Calculated properties

CoNi3GeSi3 (Pm) / GGA-PBEsol / cell volume (Z = 1) 96.32 Å³
SmAuGe (P63mc) / r²SCAN / cell volume 131.2 Å³ / number of formula units Z 2
BiFeTa2O8 (Cm) / PET-OMat-S (machine-learned potential) / cell volume (24 atoms) 313.3 Å³ / volume per atom 13.05 Å³
CdMgSSe (P3m1) / GGA-PBEsol / cell volume 101.6 Å³ / number of atoms in the cell 4